DFT results

HfCo4In (F-43m) was studied in r2SCAN, where its Hf 5d orbital occupancy per atom equals 3.3, its normalized first moment of the occupied Hf 5d projected density of states about EF equals -2.84 eV, its Co 3d orbital occupancy per atom equals 7.7, its normalized first moment of the occupied Co 3d projected density of states about EF equals -2.73 eV, its In 5s orbital occupancy per atom equals 1.2 and its normalized first moment of the occupied In 5s projected density of states about EF equals -7.09 eV.

Within r2SCAN, Cu2NiSnS4 (P1) is found to have a Cu 3d orbital occupancy per atom of 9.7, a normalized first moment of the occupied Cu 3d projected density of states about EF of -2.29 eV, a Ni 3d orbital occupancy per atom of 8.5, a normalized first moment of the occupied Ni 3d projected density of states about EF of -2.86 eV, a Sn 5s orbital occupancy per atom of 1.3 and a normalized first moment of the occupied Sn 5s projected density of states about EF of -9.11 eV.

RbAcSn2Cl8 (P-1) was studied in r2SCAN+rVV10, where its Rb 4p orbital occupancy per atom equals 6.0, its barycentre of the filled part of the Rb 4p band referenced to the valence band edge Ev equals -9.47 eV, its Ac 6d orbital occupancy per atom equals 1.5, its Ac 5f orbital occupancy per atom equals 0.4, its barycentre of the filled part of the Ac 5f band referenced to the valence band edge Ev equals -2.06 eV and its Sn 5s orbital occupancy per atom equals 1.8.

the europium germanide EuGe (#63) was studied in r2SCAN, where its Eu 5d orbital occupancy per atom equals 1.6, its normalized first moment of the occupied Eu 5d projected density of states about EF equals -2.43 eV, its Eu 4f orbital occupancy per atom equals 6.8, its normalized first moment of the occupied Eu 4f projected density of states about EF equals -0.33 eV, its Ge 4s orbital occupancy per atom equals 1.3 and its normalized first moment of the occupied Ge 4s projected density of states about EF equals -8.29 eV.

the Eu-Ni-Al compound EuNiAl9 (#194) was studied in r2SCAN, where its Al 3p orbital occupancy per atom equals 2.1 and its normalized first moment of the occupied Al 3p projected density of states about EF equals -3.95 eV.

Ag2ZrSeS2 (#12) was studied in r2SCAN, where its Ag 4d orbital occupancy per atom equals 9.8, its barycentre of the filled part of the Ag 4d band referenced to the valence band edge Ev equals -3.77 eV, its Zr 4d orbital occupancy per atom equals 2.7, its Se 4p orbital occupancy per atom equals 4.7, its barycentre of the filled part of the Se 4p band referenced to the valence band edge Ev equals -2.89 eV and its S 3p orbital occupancy per atom equals 4.7.

Within r2SCAN, Ba5Zn2(BO3)4F2 (#15) is found to have an O 2p orbital occupancy per atom of 5.2, a barycentre of the filled part of the O 2p band referenced to the valence band edge Ev of -2.63 eV, a F 2p orbital occupancy per atom of 5.8 and a barycentre of the filled part of the F 2p band referenced to the valence band edge Ev of -3.43 eV.

Within r2SCAN, the La-Ni-Pt compound LaNi3Pt2 (#191) is found to have a La 5d orbital occupancy per atom of 2.2, a normalized first moment of the occupied La 5d projected density of states about EF of -3.10 eV, a La 4f orbital occupancy per atom of 0.2, a normalized first moment of the occupied La 4f projected density of states about EF of -2.11 eV, a Ni 3d orbital occupancy per atom of 8.8 and a normalized first moment of the occupied Ni 3d projected density of states about EF of -1.72 eV.